Calculated properties

Within PBEsol, Nb₄Mo₈IrRh₃ (Cm, monoclinic) is found to have a N(E) within ~0.4 eV of EF of 1.089 states/eV per atom. Within PBEsol, HfCu4Zn (F-43m) is found to have a N(E) within ~0.4 eV of EF of 0.293 states/eV per atom. Ca₅Al₄ (C2/m, monoclinic) was studied in SOGGA11, where its N(E) within ~0.4 eV of EF equals 0.724 states/eV per atom. Fe-site Si in Fe₃Ge (Pm3̄m, cubic) (1 in 24) was studied in PBEsol, where its N(E) within ~0.4 eV of EF equals 0.944 states/eV per atom, its spin polarization near the Fermi level equals -37.11 %, its net μ_spin per cell equals 42.63 μ_B and its maximum local spin moment equals 2.522 μ_B. TaCu₃ (P4/mmm, tetragonal) was studied in r²SCAN, where its N(E) within ~0.4 eV of EF equals 1.255 states/eV per atom and its highest Γ-point phonon frequency of the simulation cell equals 180.2 cm^-1. Neutral interstitial C in Nb₃Ru (Pm3̄n, cubic) (32-atom cell) was studied in AM05, where its N(E) within ~0.4 eV of EF equals 0.760 states/eV per atom. RuIr₃O₈ (Immm, orthorhombic) (-3% biaxial strain in the (100) plane, other dimensions held) was studied in PBEsol, where its N(E) within ~0.4 eV of EF equals 0.429 states/eV per atom, its total energy per atom referenced to zero strain equals 39.95 meV/atom and its average in-plane stress (tensile positive) equals -21.22 GPa. Within PBEsol, Au₆Sb₃Te₂Se (Cm, monoclinic) is found to have a N(E) within ~0.4 eV of EF of 0.412 states/eV per atom.